Formula  Symmetry  Theory  Distance to the next valence band [eV]
α-tin tungstate  -  r2SCAN  0.00
CuScW2O8  P-1  r2SCAN  0.66
Na$_4$Y$_3$BiO$_8$  R$\bar{3}$m, #166  r2SCAN  1.32
FrOH·H$_2$O  Cmc2$_1$, #36  r2SCAN  0.00
NdBO3  P-1  r2SCAN  0.08
Sr$_3$AgSbO$_6$  R$\bar{3}$c, #167  r2SCAN  0.00
AgRhS$_2$  P2$_1$/m, #11  r2SCAN  0.02
beta-Ba$_3$Ge$_4$  -  r2SCAN  0.00